Formula; Symmetry; Method; Distance to the next valence band [eV]
DyTm5N6; C2/m; DFT (r2SCAN); 0.00
monoclinic SrNb2O6; -; DFT (r2SCAN); 0.00
ScHBrCl; P63mc; r²SCAN+rVV10; 0.30
Cu15Ta3Nb2S20; P-42m; DFT (r2SCAN); 0.00
Sb2SeS2; Pnma; r²SCAN+rVV10; 0.00
BaH2; P63/mmc; DFT (r2SCAN); 0.27
Ca4BiSbO; I4mm; r²SCAN+rVV10; 0.00
TiSn(BO3)2; R-3; DFT (r2SCAN); 1.38